Within r2SCAN, TlBi2ReO8 (space group C2/m) is found to have a unit cell volume (48 atoms) of 721.9 Å³.

HfZrN2 (space group P4/mmm) was studied in PBE, where its unit cell volume equals 47.24 Å³ and its number of formula units Z equals 1.

Within r2SCAN, Nb<sub>6</sub>C<sub>5</sub> (space group P3<sub>1</sub>12, No. 151) is found to have a unit cell volume (Z = 3) of 403.9 Å³.

Within PET-MAD (a learned potential that was trained on r2SCAN), at its own relaxed structure and not DFT's, Na3AlF6 (space group P21/c) is found to have a unit cell volume (Z = 2) of 230.6 Å³.